Q: What does Boltzmann equation in r²SCAN+U give for orthorhombic FeSnO3F in Amm2 (temperature: 300, grain: 20) (remark: without scattering by spins)?
A: The mean lattice thermal conductivity at 300 K by the Boltzmann equation in r2SCAN+U is 11.61 W/(m K), the lattice thermal conductivity in its worst direction at 300 K by the Boltzmann equation in r2SCAN+U is 7.65 W/(m K), the ratio of the best direction's lattice thermal conductivity to the worst's at 300 K by the Boltzmann equation in r2SCAN+U is 2.00 and the mean lattice thermal conductivity in r2SCAN+U at 300 K in grains of 20 nm is 5.5 W/(m K).

Q: What does Boltzmann equation in r²SCAN+U give for CaZn7Ni8O16 in R-3m (temperature: 300) (remark: without scattering by spins)?
A: The mean lattice thermal conductivity at 300 K by the Boltzmann equation in r2SCAN+U is 7.18 W/(m K), the lattice thermal conductivity in its worst direction at 300 K by the Boltzmann equation in r2SCAN+U is 7.11 W/(m K) and the ratio of the best direction's lattice thermal conductivity to the worst's at 300 K by the Boltzmann equation in r2SCAN+U is 1.03.

Q: What does Boltzmann equation in r²SCAN+U give for double perovskite Ba2NiMoO6 (temperature: 300) (remark: without scattering by spins)?
A: The mean lattice thermal conductivity at 300 K by the Boltzmann equation in r2SCAN+U is 6.61 W/(m K), the lattice thermal conductivity in its worst direction at 300 K by the Boltzmann equation in r2SCAN+U is 6.61 W/(m K) and the ratio of the best direction's lattice thermal conductivity to the worst's at 300 K by the Boltzmann equation in r2SCAN+U is 1.00.

Task: estimate the Boltzmann equation in r²SCAN+U result for monoclinic Ni2(AsO4)F in Cc (temperature: 300) (remark: without scattering by spins).
Answer: mean lattice thermal conductivity at 300 K by the Boltzmann equation in r2SCAN+U 4.55 W/(m K), lattice thermal conductivity in its worst direction at 300 K by the Boltzmann equation in r2SCAN+U 4.05 W/(m K) and ratio of the best direction's lattice thermal conductivity to the worst's at 300 K by the Boltzmann equation in r2SCAN+U 1.19